crystal & symmetry & functional & bulk modulus B$_{0}$ [GPa] \\
\hline
AlNbC & R3m & DFT (PBEsol) & 191 \\
cubic ordered Rb$_{0.75}$K$_{0.25}$Br & Pm-3m & PET-OMAD-S (machine-learned potential) & 14 \\